We ran PBEsol on Hf3ZrCu4 (P4/mmm, no. 123) (remark: doubtful; another spin order may be lower) and found that its total spin moment is 0.75 μB per formula unit. We ran r2SCAN on Ti2TaC2 (P63mc, no. 186) (remark: the magnetic order is undecided) and found that its total spin moment is 0.77 μB per formula unit. When MoCo3Pt4 (I4/mmm, no. 139) is calculated with PBEsol (remark: another spin order may be lower), the total spin moment is 5.03 μB per formula unit. When Cu2BiO4 (I41/a) is calculated with PBEsol, the magnetic moment is 0.32 μB/formula unit. We ran r2SCAN+rVV10 on Ru2ZrGe (Fm-3m, no. 225) and found that its total magnetic moment per formula unit is 0.00 μB. When AcCuF6 (C2/m, no. 12) is calculated with PBEsol+SOC, the magnetic moment is 0.00 μB per formula unit. When Mg8Ni3Mn2O13 (P1, no. 1) is calculated with r2SCAN+U, the net moment is 2.00 μB per formula unit. When rock-salt chromium nitride is calculated with WC (remark: not the ground state), the total spin moment is 1.92 μB/formula unit. We ran r2SCAN+rVV10 on Li2AcIn (Fm-3m, no. 225) and found that its magnetic moment is 0.00 μB per formula unit. When Na4Pb5Mn2Te9 (I4/mmm, no. 139) is calculated with r2SCAN, the magnetic moment per formula unit is 0.00 μB. When Mn6CuZnN2 (P4/mmm, no. 123) is calculated with PBE (remark: another spin order may be lower), the net magnetic moment is 9.00 μB/formula unit. We ran r2SCAN+U on Li3MgCo4O8 (R-3m, no. 166) (remark: the magnetic order is undecided) and found that its magnetic moment is 3.00 μB/formula unit. We ran r2SCAN+rVV10 on Sc4SbS2 (C2/m) and found that its magnetic moment is 0.00 μB/formula unit. We ran PBE+D3 on barium manganite (P63mc, no. 186) (remark: in its own antiferromagnetic order) and found that its net magnetic moment per formula unit is 0.00 μB. We ran r2SCAN on YFe4Ge2 (P42/mnm) and found that its magnetic moment per formula unit is 9.90 μB. We ran r2SCAN+U on Na2CoGaO4 (R-3m) and found that its total spin moment per formula unit is 0.00 μB. When Ti3FeCu2Al3 (P-62m, no. 189) is calculated with r2SCAN, the net magnetic moment is 0.00 μB per formula unit. When LaRuPF (P4/nmm, no. 129) is calculated with r2SCAN, the total magnetic moment is 0.26 μB per formula unit. We ran r2SCAN+rVV10 on rubidium oxide (P42/mnm, no. 136) and found that its total magnetic moment is 0.00 μB/formula unit. We ran r2SCAN+rVV10 on MnCo4Al3 (Im-3m, no. 229) and found that its magnetic moment per formula unit is 4.22 μB. When CaYAgS3 (P-3m1) is calculated with r2SCAN, the net moment per formula unit is 0.00 μB. We ran r2SCAN on Cs5Ta2Nb3O10F10 (I4/m) and found that its total magnetic moment per formula unit is 0.00 μB. When TaOsBe (P-62m, no. 189) is calculated with r2SCAN, the total magnetic moment is 0.00 μB per formula unit. When K2Ni3F8 (R-3m, no. 166) is calculated with r2SCAN+U (remark: the magnetic order is undecided), the net moment is 6.00 μB/formula unit.